1. Co4Fe2AlGa in P4/mmm, m/n superlattice, m = 1, n = 1: HSE06 calculated E_gap 0.00 eV
2. Ra2MnZrO6 in Fm-3m: HSE06 calculated E_gap 3.18 eV